r2SCAN meta-GGA run on Ga2IrLaNi(001) slab (P4/nmm) (remark: on the La side of (001), C next to La, H to Ir and La) finished: r2SCAN activation energy for CH4 dissociation from the gas phase = 0.57 eV, kinetic barrier to dissociation of surface-bound CH4 with the r2SCAN meta-GGA = 0.72 eV, r²SCAN transition state energy for dissociative chemisorption of CH4 = 0.57 eV